DFT results

According to DFT-PBEsol, Eu3HgSTe3 (space group R3m) (remark: another spin order may be lower) has a magnetic moment per formula unit of 20.92 μB.

At the DFT (LDA) level, Mg2Sc2Zr6C3N7 (space group Cmmm) shows a magnetic moment of 0.00 μB/formula unit.

At the revPBE level, Fe2Ge3 (space group P-4c2) shows a net magnetisation per formula unit of 0.00 Bohr magnetons.

At the DFT (LDA) level, Mn2N (space group P-31m) (remark: other calculations of this phase find no net moment) shows a total magnetic moment per formula unit of 3.86 μB.

According to r2SCAN+U, BiCu4Al7O16 (space group P2/m) has a net moment per formula unit of 0.00 μB.

According to DFT-r2SCAN, V4CAs2N (space group P-3m1) has a magnetic moment of 0.00 μB per formula unit.

According to DFT-r2SCAN, Li4BaZn4 (space group P-3m1) has a total spin moment of 0.00 μB/formula unit.

According to HISS, Ni2Ag3 (space group R-3m) (remark: doubtful; another spin order may be lower) has a total magnetic moment of 2.14 μB per formula unit.